DFT results

Q: What does r2SCAN give for Al$_9$Ni$_3$Dy (#155)?
A: The L* value is 77, the color coordinate a* is -1, the b* value is -4 and the colour coordinate C* (CIELAB) is 4.

Q: What does r2SCAN+rVV10 give for Cu2HgGeTeSe3 (Cm)?
A: The L* value is 62, the color coordinate a* is 1, the b* value is 0.00 and the colour coordinate C* (CIELAB) is 1.

Q: What does r2SCAN give for Zr3Rh2In3 (P-62m)?
A: The L* value is 79, the color coordinate a* is 2, the b* value is 4 and the colour coordinate C* (CIELAB) is 5.

Q: What does r2SCAN give for Pd$_3$Y$_2$Ge$_4$ (#64)?
A: The L* value is 79, the color coordinate a* is 1, the b* value is 6 and the colour coordinate C* (CIELAB) is 6.

Task: estimate the r2SCAN result for PdLaGeSi (#63).
Answer: L* value 75, color coordinate a* 1, b* value 4 and colour coordinate C* (CIELAB) 4

Q: What does r2SCAN give for MgSc$_6$Te$_2$ (#189)?
A: The L* value is 72, the color coordinate a* is 4, the b* value is 3 and the colour coordinate C* (CIELAB) is 5.

Q: What does r2SCAN give for AlZn$_3$Rh$_4$ (#123)?
A: The L* value is 76, the color coordinate a* is -1, the b* value is 0.00 and the colour coordinate C* (CIELAB) is 1.

Q: What does r2SCAN give for InPtHf (#190)?
A: The L* value is 79, the color coordinate a* is -3, the b* value is 4 and the colour coordinate C* (CIELAB) is 5.

Task: estimate the r2SCAN result for hcp Ho.
Answer: L* value 78, color coordinate a* -1, b* value -1 and colour coordinate C* (CIELAB) 1

Q: What does r2SCAN give for Au$_4$RhSc (#12)?
A: The L* value is 78, the color coordinate a* is 1, the b* value is 2 and the colour coordinate C* (CIELAB) is 3.

Q: What does r2SCAN give for GaInHf$_4$C$_2$ (#187)?
A: The L* value is 75, the color coordinate a* is 2, the b* value is 3 and the colour coordinate C* (CIELAB) is 4.

Task: estimate the r2SCAN result for Mg3Au3Al2 (P63/mcm).
Answer: L* value 89, color coordinate a* 0.00, b* value 2 and colour coordinate C* (CIELAB) 2

Task: estimate the r2SCAN result for Sr3Cu2Si4 (C2/m).
Answer: L* value 68, color coordinate a* 1, b* value 4 and colour coordinate C* (CIELAB) 4

Q: What does r2SCAN give for Ga$_4$Au$_5$Ba$_2$ (#69)?
A: The L* value is 81, the color coordinate a* is 3, the b* value is 1 and the colour coordinate C* (CIELAB) is 3.

Q: What does r2SCAN give for Zn$_2$Sc (#74)?
A: The L* value is 75, the color coordinate a* is 5, the b* value is 9 and the colour coordinate C* (CIELAB) is 10.

Task: estimate the r2SCAN result for FeVZr (#74).
Answer: L* value 82, color coordinate a* 0.00, b* value 5 and colour coordinate C* (CIELAB) 5